First-principles data

Ta₃Ru₂Rh in P4/mmm was studied in DFT (r2SCAN), where its mean interband ε2 from 800 to 2500 nm equals 48.
Within DFT (r2SCAN), α-sodium vanadium trioxide in C2/c is found to have an elastic constant (C46) of -3.5 GPa.
Within r²SCAN+rVV10, CsInAl₂Cl₈ in R-3 is found to have an energy above hull of 10 meV/atom, a cohesive energy of 3.65 eV/atom and a density of 2.70 g/cm³.
A dilute Mn solute in 2H-NbSe2 in P63/mmc was studied in r²SCAN+rVV10 (remark: it replaces Nb), where its heat of solution at saturation equals 0.57 eV, its change of volume equals -3.7 Å³ per solute atom and its solute moment equals -3.2 μB.
zinc metagermanate (ZnGeO₃) in Amm2 was studied in DFT (r2SCAN) (remark: signs depend on the cell's orientation), where its ions' part of the Pockels coefficient (r33) equals -2.05 pm/V, its ions' part of the Pockels coefficient (r42) equals -0.05 pm/V, its ions' part of the Pockels coefficient (r23) equals 0.25 pm/V, its ions' part of the Pockels coefficient (r51) equals 0.45 pm/V and its ions' part of the Pockels coefficient (r13) equals 0.47 pm/V.
Within DFT (r2SCAN), MgBeB₁₄ in Imma is found to have a hole mass (along b) of 0.51 m_e, a hole mass (along a) of 0.93 m_e and a hole mass (along c) of 1.8 m_e.
Within r²SCAN+rVV10, La5Bi4Se in Immm is found to have an interband ε2 (3 eV) of 11 and an interband ε2 (5 eV) of 9.7.
Within r²SCAN+rVV10, a configurationally random alloy of In₀.₁₂₅Sb₁.₈₇₅S₃ in Pnma is found to have a mixing energy of 7.1 meV/atom, an interaction parameter of 0.303 eV per shared site, a density of 4.58 g/cm³ and a volume above Vegard's law of -0.8 %.
TmRhGe in Pnma was studied in DFT (r2SCAN), where its electrons per atom (filled shells, Tm 5d) equals 2.1, its band centre from the Fermi level (filled shells, Tm 5d) equals -2.72 eV, its electrons per atom (filled shells, Rh 4d) equals 8.3, its band centre from the Fermi level (filled shells, Rh 4d) equals -2.79 eV, its electrons per atom (filled shells, Ge 4s) equals 1.3 and its band centre from the Fermi level (filled shells, Ge 4s) equals -9.32 eV.
In5Al2As7 in R3m was studied in DFT (r2SCAN), where its lowest optical phonon at the zone centre (negative if imaginary) equals 27.73 cm⁻¹, its mean lattice thermal conductivity at 300 K equals 17.18 W/(m K), its lattice thermal conductivity across the c axis at 300 K equals 19.13 W/(m K), its lattice thermal conductivity along the c axis at 300 K equals 13.29 W/(m K) and its mean lattice thermal conductivity at 300 K with a single isotope of each element equals 17.21 W/(m K).
V_{Si}⁰ in stannite Cu₂CdSiTe₄ (Si-rich) was studied in r²SCAN+rVV10, where its unrelaxed formation energy equals 2.20 eV.
Sr₃Ni₄Ge₄ in Immm was studied in DFT (r2SCAN), where its shear modulus equals 38 GPa and its Young's modulus equals 98 GPa.